Simulation summary

Within r2SCAN + SOC, electrons in Ge(SeO3)2 (space group P21/c) is found to have a thermoelectric power at 600 K and a carrier density of 1e+18 cm⁻³ of -593 uV/K, a thermoelectric power at 600 K and a carrier density of 1e+19 cm⁻³ of -395 uV/K, a thermoelectric power at 600 K and a carrier density of 1e+20 cm⁻³ of -206 uV/K and a thermoelectric power at 600 K and a carrier density of 1e+21 cm⁻³ of -76 uV/K.

Within optPBE-vdW, monoclinic Zr$_3$S$_3$SeTe$_2$ (space group No. 8) ((001)-plane biaxial strain: -3%) is found to have a strain energy E$_s$ of 21.19 meV atom⁻¹ and a mean biaxial stress (tension positive) of -4.091 GPa.